Computed values

- Ir₆GaAl₅ in Cmmm: r2SCAN meta-GGA ε2 at 3 eV excluding the intraband (Drude) term 11, ε2 at 5 eV excluding the intraband (Drude) term 8.1
- LiZn₁₃ in Fm3̄c: r2SCAN meta-GGA ε2 at 3 eV excluding the intraband (Drude) term 20, ε2 at 5 eV excluding the intraband (Drude) term 3.1
- Co₂TeSe₃ in C2/m: r2SCAN+rVV10 ε2 at 0.5 eV excluding the intraband (Drude) term 51, ε2 at 0.75 eV excluding the intraband (Drude) term 29, ε2 at 1 eV excluding the intraband (Drude) term 24, ε2 at 1.25 eV excluding the intraband (Drude) term 24, ε2 at 1.5 eV excluding the intraband (Drude) term 19, ε2 at 2 eV excluding the intraband (Drude) term 17
- Y6Pt2Sn in Immm: r2SCAN meta-GGA ε2 at 3 eV excluding the intraband (Drude) term 10, ε2 at 5 eV excluding the intraband (Drude) term 7.6
- RhPt₃ in Cmmm: r2SCAN meta-GGA ε2 at 3 eV excluding the intraband (Drude) term 12, ε2 at 5 eV excluding the intraband (Drude) term 4.3
- AuIn₄ in Ccce: r2SCAN meta-GGA ε2 at 3 eV excluding the intraband (Drude) term 6.2, ε2 at 5 eV excluding the intraband (Drude) term 2.0
- Zr₂Ta₂Rh in I4/mmm: r2SCAN meta-GGA ε2 at 3 eV excluding the intraband (Drude) term 14, ε2 at 5 eV excluding the intraband (Drude) term 11
- MoPt₂ in Cmcm: r2SCAN meta-GGA ε2 at 0.5 eV excluding the intraband (Drude) term 65, ε2 at 0.75 eV excluding the intraband (Drude) term 41, ε2 at 1 eV excluding the intraband (Drude) term 36, ε2 at 1.25 eV excluding the intraband (Drude) term 43, ε2 at 1.5 eV excluding the intraband (Drude) term 34, ε2 at 2 eV excluding the intraband (Drude) term 46
- Ca₂Zn₅Ge₃ in Ibam: r2SCAN meta-GGA ε2 at 0.5 eV excluding the intraband (Drude) term 50, ε2 at 0.75 eV excluding the intraband (Drude) term 45, ε2 at 1 eV excluding the intraband (Drude) term 22, ε2 at 1.25 eV excluding the intraband (Drude) term 20, ε2 at 1.5 eV excluding the intraband (Drude) term 23, ε2 at 2 eV excluding the intraband (Drude) term 23
- LaSn₄ in Imma: r2SCAN meta-GGA ε2 at 3 eV excluding the intraband (Drude) term 13, ε2 at 5 eV excluding the intraband (Drude) term 5.8
- ZnGa₅O₈ in F4̄3m: r2SCAN meta-GGA ε2 at 3 eV excluding the intraband (Drude) term 0.29, ε2 at 5 eV excluding the intraband (Drude) term 0.14
- Mg₄Pd₁₅Sn in P4/mmm: r2SCAN meta-GGA ε2 at 0.5 eV excluding the intraband (Drude) term 126, ε2 at 0.75 eV excluding the intraband (Drude) term 56, ε2 at 1 eV excluding the intraband (Drude) term 34, ε2 at 1.25 eV excluding the intraband (Drude) term 22, ε2 at 1.5 eV excluding the intraband (Drude) term 20, ε2 at 2 eV excluding the intraband (Drude) term 19
- TiCuAuZn in F4̄3m: r2SCAN meta-GGA ε2 at 3 eV excluding the intraband (Drude) term 12, ε2 at 5 eV excluding the intraband (Drude) term 9.0
- WCo8 in I4/mmm: r2SCAN meta-GGA ε2 at 0.5 eV excluding the intraband (Drude) term 95, ε2 at 0.75 eV excluding the intraband (Drude) term 52, ε2 at 1 eV excluding the intraband (Drude) term 41, ε2 at 1.25 eV excluding the intraband (Drude) term 39, ε2 at 1.5 eV excluding the intraband (Drude) term 40, ε2 at 2 eV excluding the intraband (Drude) term 34
- WRh6Pt in C2/m: r2SCAN meta-GGA ε2 at 0.5 eV excluding the intraband (Drude) term 207, ε2 at 0.75 eV excluding the intraband (Drude) term 119, ε2 at 1 eV excluding the intraband (Drude) term 90, ε2 at 1.25 eV excluding the intraband (Drude) term 69, ε2 at 1.5 eV excluding the intraband (Drude) term 53, ε2 at 2 eV excluding the intraband (Drude) term 36
- Cr₆GaAl in Pm3̄: r2SCAN meta-GGA ε2 at 0.5 eV excluding the intraband (Drude) term 46, ε2 at 0.75 eV excluding the intraband (Drude) term 37, ε2 at 1 eV excluding the intraband (Drude) term 22, ε2 at 1.25 eV excluding the intraband (Drude) term 16, ε2 at 1.5 eV excluding the intraband (Drude) term 19, ε2 at 2 eV excluding the intraband (Drude) term 18
- Mg₂RuSi in P6₃/mmc: r2SCAN meta-GGA ε2 at 0.5 eV excluding the intraband (Drude) term 15, ε2 at 0.75 eV excluding the intraband (Drude) term 8.2, ε2 at 1 eV excluding the intraband (Drude) term 10, ε2 at 1.25 eV excluding the intraband (Drude) term 16, ε2 at 1.5 eV excluding the intraband (Drude) term 14, ε2 at 2 eV excluding the intraband (Drude) term 11
- ScPtGa in Pnma: r2SCAN meta-GGA ε2 at 0.5 eV excluding the intraband (Drude) term 62, ε2 at 0.75 eV excluding the intraband (Drude) term 44, ε2 at 1 eV excluding the intraband (Drude) term 27, ε2 at 1.25 eV excluding the intraband (Drude) term 17, ε2 at 1.5 eV excluding the intraband (Drude) term 14, ε2 at 2 eV excluding the intraband (Drude) term 13
- Y₃P₂Se in P3̄m1: r2SCAN meta-GGA ε2 at 0.5 eV excluding the intraband (Drude) term 3.3, ε2 at 0.75 eV excluding the intraband (Drude) term 26, ε2 at 1 eV excluding the intraband (Drude) term 7.0, ε2 at 1.25 eV excluding the intraband (Drude) term 2.8, ε2 at 1.5 eV excluding the intraband (Drude) term 1.6, ε2 at 2 eV excluding the intraband (Drude) term 1.3
- La₂ScPd₉ in P4/mmm: r2SCAN meta-GGA ε2 at 0.5 eV excluding the intraband (Drude) term 16, ε2 at 0.75 eV excluding the intraband (Drude) term 3.4, ε2 at 1 eV excluding the intraband (Drude) term 1.6, ε2 at 1.25 eV excluding the intraband (Drude) term 1.7, ε2 at 1.5 eV excluding the intraband (Drude) term 5.4, ε2 at 2 eV excluding the intraband (Drude) term 21
- ScZrS3 in P21/m: r2SCAN meta-GGA ε2 at 3 eV excluding the intraband (Drude) term 6.9, ε2 at 5 eV excluding the intraband (Drude) term 7.3
- Yb2PtGe6 in Amm2: r2SCAN meta-GGA ε2 at 3 eV excluding the intraband (Drude) term 14, ε2 at 5 eV excluding the intraband (Drude) term 8.4
- LaBe₃P₃ in Pnma: r2SCAN meta-GGA ε2 at 0.5 eV excluding the intraband (Drude) term 2.7, ε2 at 0.75 eV excluding the intraband (Drude) term 2.6, ε2 at 1 eV excluding the intraband (Drude) term 2.1, ε2 at 1.25 eV excluding the intraband (Drude) term 1.9, ε2 at 1.5 eV excluding the intraband (Drude) term 3.1, ε2 at 2 eV excluding the intraband (Drude) term 3.5
- Mo₂TeSe₃ in Pm: r2SCAN+rVV10 ε2 at 3 eV excluding the intraband (Drude) term 12, ε2 at 5 eV excluding the intraband (Drude) term 11